Calculated properties

Al3NP2 in #156, (11-20) biaxial strain, ε = -1.6% by r²SCAN -> ε⊥ (normal to the (11-20) plane) 1.220 %
B2AsSb in R3m, +3% biaxial strain in the (11-20) plane by GGA-PBEsol -> ε⊥ (normal to the (11-20) plane) -0.877 %
WC-type niobium nitride in #187, (11-20) biaxial strain, ε = +1% by GGA-PBEsol -> ε⊥ (normal to the (11-20) plane) -0.576 %